First-principles data

Compound, Space group, Theory, Remark, Result
Cu3VO4, P-1, r2SCAN+U, -, magnetic moment 0.00 μB/formula unit
tetragonal MgZr2Ir2, "I4/mmm, No. 139", r2SCAN, -, total magnetic moment 0.00 μB/formula unit
Nb5S8, P312, r2SCAN+rVV10, -, net moment 0.38 μB/formula unit
orthorhombic HfZr3C2, "Imm2, No. 44", r2SCAN, -, net moment per formula unit 0.00 μB
monoclinic Na2CoO2, "C2/c, No. 15", r2SCAN, another spin order may be lower, net moment per formula unit 1.0 μB
monoclinic Tc3Sb4, "C2/m, No. 12", r2SCAN, -, total spin moment 0.00 μB per formula unit
rhombohedral ScBi2FeO6, "R3, No. 146", PBE+U, another spin order may be lower, magnetic moment 5.0 μB per formula unit
monoclinic Cs11In2O6, "P21/c, No. 14", r2SCAN, -, magnetic moment 0.93 μB per formula unit
rhombohedral KGdO2, "R-3m, No. 166", r2SCAN, -, net moment 0.00 μB/formula unit
cubic HoAu3, "Pm-3m, No. 221", PBE, 4f moments left out, magnetic moment 0.00 μB per formula unit
trigonal Li5Cu(CN)6, "P31m, No. 157", r2SCAN, -, total spin moment per formula unit 0.00 μB
tetragonal Pd3Ni5, "P4/mmm, No. 123", r2SCAN, -, net moment 4.70 μB/formula unit
monoclinic Cu2SnPS4F, "P21, No. 4", r2SCAN+rVV10, -, magnetic moment per formula unit 0.00 μB
tetragonal Fe2RuAl3, "P4/mmm, No. 123", PBEsol, other calculations of this phase find no net moment, magnetic moment 1.6 μB/formula unit
Y4Al2O, I4/mmm, r2SCAN, -, net moment 0.00 μB per formula unit
hexagonal BiVO4, "P6422, No. 181", PBE, -, net moment 0.00 μB per formula unit
tetragonal CrPd2PtNi4, "P4/mmm, No. 123", LDA, not the ground state, net moment per formula unit 1.05 μB
Tm3Al5O12 garnet, -, HSE06+D3, 4f moments left out, magnetic moment 0.00 μB per formula unit
tetragonal Tb2AuSb4, "P-4m2, No. 115", r2SCAN+rVV10, 4f moments left out, total spin moment per formula unit 0.00 μB
Ti2C, Fd-3m, r2SCAN, -, net magnetic moment per formula unit 0.00 μB
Co5IrNi3, P31m, r2SCAN, another spin order may be lower, total magnetic moment 12.11 μB per formula unit
monoclinic LiFeP2O7, "P21, No. 4", r2SCAN, -, net moment 0.00 μB/formula unit
monoclinic Sr3YFeN4, "P21/m, No. 11", r2SCAN, the magnetic order is undecided, magnetic moment 0.00 μB per formula unit
hexagonal PbMnO3, "P63/mmc, No. 194", r2SCAN, other calculations of this phase find no net moment, total magnetic moment 3.0 μB/formula unit